lanthanum nickel dicarbide (#38) by r2SCANh → volume of the unit cell 110.9 Å³, number of formula units Z 2, volume per atom 13.86 Å³
LaSrPSe (#123) by DFT-HSE06 → conventional cell volume (4 atoms) 115.8 Å³, volume per atom 28.95 Å³
niobium platinum telluride NbPtTe4 (#10) by r2SCAN+D3(BJ) → cell volume V 162.2 Å³, number of atoms in the cell 6
Mg2GeO2S2 (Cm) by DFT-PBEsol → volume of the unit cell 423.6 Å³, number of formula units Z 4
full-Heusler SnTiRu2 by DFT-r2SCAN → unit cell volume (Z = 4) 244.3 Å³
beryllium mercury magnesium telluride BeHgMg2Te4 (#160) by DFT-PBEsol → unit-cell volume (hexagonal axes) 735.7 Å³, number of atoms in the cell 24
vanadium trichloride (#70) by r2SCAN+U+rVV10 → unit cell volume 1478 Å³, number of formula units Z 16, volume per atom 23.10 Å³
LaRuGeSi2 (Fmm2) by HISS → cell volume 365.8 Å³, number of formula units Z 4